- Au3TaTe4 (P-43m), temperature: 300: GGA-PBEsol κ_lat,c (300 K, BTE, PBEsol) 2.23 W/(m K)